Calculated properties

## FeCo2Ni2 (R3m, No. 160)
MEAM (force field) results
remark: without LO-TO splitting
top optical phonon: 294 cm⁻¹

## Mg4SnTe5 (I4/mmm, No. 139)
MACE-MPA-0 (machine-learned potential) results
lowest optical phonon at the zone centre (negative if imaginary): 31.48 cm⁻¹